DFT results

LiSr2TcO6 [I4/m]
functional: DFT (r2SCAN)
unit-cell volume (20 atoms): 240.6 Å³

Ni2Pt2CoMn [P2/m]
functional: DFT (PBEsol)
unit-cell volume (6 atoms): 74.55 Å³

Mo2V2Ge3Si5 [Amm2]
functional: DFT (PBEsol)
unit-cell volume: 324.3 Å³
number of atoms in the cell: 24

NiCo2Fe9 [P4/mmm]
functional: DFT-LDA
unit-cell volume: 126.7 Å³
number of atoms in the cell: 12
volume per atom: 10.56 Å³

carbon dioxide (CO2) [R-3m]
functional: MACE-MPA-0+D3(BJ) (machine-learned potential)
unit-cell volume (hexagonal axes, Z = 3): 161.2 Å³
volume per atom: 17.91 Å³

NiCdGa4Bi4 [C222]
functional: DFT (PBEsol)
unit-cell volume (20 atoms): 479.0 Å³
volume per atom: 23.95 Å³

In2Te [Cmcm]
functional: hybrid DFT (HSE06)
unit-cell volume (Z = 4): 372.5 Å³

AlGaN2 [R-3m]
functional: MACE-MPA-0 (machine-learned potential)
unit-cell volume (hexagonal axes): 216.3 Å³
number of formula units Z: 6

Rh2LaB2 [Fddd]
functional: DFT (r2SCAN)
unit-cell volume (40 atoms): 604.0 Å³
volume per atom: 15.10 Å³

MgCu8In3 [R3m]
functional: DFT (r2SCAN)
unit-cell volume (hexagonal axes, 36 atoms): 519.1 Å³

Ir2SrP2 [P3221]
functional: DFT (r2SCAN)
unit-cell volume: 278.7 Å³
number of atoms in the cell: 15

Ti4Nb3ZrGe4 [Amm2]
functional: DFT (PBEsol)
unit-cell volume: 392.4 Å³
number of atoms in the cell: 24
volume per atom: 16.35 Å³

WCoP2 [P63/mmc]
functional: DFT (PBEsol)
unit-cell volume: 102.9 Å³
number of formula units Z: 2
volume per atom: 12.86 Å³

Zn2Mg2S3Se [P3m1]
functional: SevenNet-l3i5+D3(BJ) (machine-learned potential)
unit-cell volume: 173.9 Å³
number of atoms in the cell: 8

α-V2O5 [Pmmn]
functional: hybrid DFT (HSE06)
unit-cell volume (Z = 2): 193.5 Å³
volume per atom: 13.82 Å³

CoIO4 [Pnma]
functional: PBE+U
unit-cell volume (Z = 4): 341.0 Å³

rock-salt zinc monoselenide
functional: MACE-MPA-0 (machine-learned potential)
unit-cell volume (8 atoms): 153.9 Å³
volume per atom: 19.23 Å³

GaScO3 [Pnma]
functional: DFT (r2SCAN)
unit-cell volume (Z = 4): 201.7 Å³

NiPdSi2 [Pmn21]
functional: r2SCAN+rVV10
unit-cell volume: 106.5 Å³
number of atoms in the cell: 8

L12 Fe3Pt
functional: DFT (PBEsol)
unit-cell volume (4 atoms): 49.32 Å³

SnInSBr [Pmn21]
functional: optB86b-vdW
unit-cell volume (8 atoms): 222.9 Å³

ordered GaTe0.5Se0.5 [P3m1]
functional: r2SCAN+D3(BJ)
unit-cell volume: 219.1 Å³
number of atoms in the cell: 8

ZrNb2CN2 [I4/mmm]
functional: DFT (PBEsol)
unit-cell volume (12 atoms): 133.9 Å³

AgCu5P [P4/mmm]
functional: PET-OMat-S (machine-learned potential)
unit-cell volume: 94.74 Å³
number of atoms in the cell: 7
volume per atom: 13.53 Å³